First-principles data

Y5Sn3P in P63/mcm / r2SCAN / real dielectric function ε1(633 nm): 8.2 / Im(ε) at 633 nm: 20
SrBiFeZrO6 in R3 / r2SCAN (remark: not the ground state; doubtful) / harmonic average of the effective mass of holes over crystal directions: 1.244 m0
Ca2Ni4ZnSb3 in P-4m2 / r2SCAN / wavelength of the reflectance dip: 400 nm / reflectivity at the bottom of the spectral dip: 30 %
CaCuAuSi2 in I-4m2 / r2SCAN / wavelength of the reflectance dip: 620 nm / reflectivity at the bottom of the spectral dip: 36 %
WRh3 on AlGaAs2(001) / r2SCAN / energy per unit interface area: 0.55 J m-2
Sm2Te in R-3m / HSE06 (remark: 4f moments left out) / total magnetic moment per atom: 0.07 Bohr magnetons per atom
alpha-Al2O3 in R-3c, Ge on Al's site next to Si on Al's site / HSE06 / metastable charge-state transition level (2+/+) referenced to the VBM: 5.40 eV / metastable charge-state transition level (2+/+) under the CBM: 2.71 eV / metastable charge-state transition level (+/0) referenced to the VBM: 4.82 eV / metastable charge-state transition level (+/0) under the CBM: 3.29 eV / metastable charge-state transition level (0/-) referenced to the VBM: 7.18 eV / metastable charge-state transition level (0/-) under the CBM: 0.93 eV
hexaindium heptasulfide in P2₁/m, conduction electrons / r2SCAN + SOC (remark: The undoped crystal's own electrons and holes change the coefficient by 10 μV/K or more up to 10¹⁸ per cm³ at 600 K and up to 10¹⁹ at 900 K, and the second set's often at heavier doping and lower temperature too. Those values hang on the gap, and on giving electrons and holes the same relaxation time. r2SCAN usually makes a gap too narrow. HSE06 gives these bands a gap of 0.81 eV) / max. power factor/τ (Seebeck magnitude ≥ 100 μV/K, T = 300 K): 6.4 ×10¹⁰ W/(m K² s)